When monoclinic BaPt2SnBi (space group #11) is calculated with r²SCAN+rVV10, the N(E_F) including spin-orbit coupling is 0.46 per eV per atom.
When Rb2CuF5 (space group P4/mmm) is calculated with r²SCAN shifted to the HSE06 gap, the direct absorption onset at α = 1 μm⁻¹ is 4.24 eV, the calculated absorption edge offset above E_g is 0.65 eV, the direct absorption onset at α = 10 μm⁻¹ is 4.27 eV, the direct absorption coefficient at 589 nm is 0.00 per μm and the η_max of an ideal 0.5 μm thick solar cell (direct transitions only) is 0.0 %.
We ran DFT (r2SCAN) on the orthorhombic Ca3InP3(100) surface (space group #62) (outermost layer a half-occupied layer of P, subsurface Ca, Ca, P, Ca, InP, InP, Ca, P, Ca, Ca and 2 P) and found that its surface energy σ is 0.61 J m⁻².
When an As-for-Cr substitution in tetragonal SrCrO4 (space group #88) (in the growth that favours it most) is calculated with r²SCAN with HSE06 band edges, the formation energy (charge 0, Fermi level at VBM) is 1.43 eV and the formation energy (charge -1, Fermi level at VBM) is 3.09 eV.
When a-La-Zr-Y-Ta-O (cation ratio La:Zr:Y:Ta = 31:31:20:18) is calculated with r²SCAN+rVV10 (remark: a learned potential made the glass; this method failed its lab check; its conductivities tend to be low), the Allen–Feldman thermal conductivity κ_AF at T = 100 K is 0.417 W/(m K), the Allen–Feldman thermal conductivity κ_AF at T = 150 K is 0.567 W/(m K), the Allen–Feldman thermal conductivity κ_AF at T = 200 K is 0.673 W/(m K), the Allen–Feldman thermal conductivity κ_AF at T = 250 K is 0.746 W/(m K), the Allen–Feldman thermal conductivity κ_AF at T = 400 K is 0.858 W/(m K) and the Allen–Feldman thermal conductivity κ_AF at T = 500 K is 0.892 W/(m K).
When a Mn-for-Cu substitution in chalcopyrite CuAlS2 is calculated with hybrid DFT (HSE06), the (+/0) charge transition level above the VBM is 2.66 eV and the (+/0) charge transition level below the CBM is 0.49 eV.
When 1L-PtSTe/1L-MoO3 is calculated with r²SCAN+rVV10 (remark: unreliable, as it has next to no gap), the binding energy E_b is 16.3 meV/Å², the interfacial distance is 3.12 angstrom and the interface dipole (ID) is -2.17 eV.
We ran DFT (r2SCAN) on trigonal Pt2Au (space group #164) and found that its C11 is 328 GPa, its C12 is 193 GPa, its C13 is 180 GPa, its C33 is 301 GPa, its C44 is 25.7 GPa and its C14 is -11.5 GPa.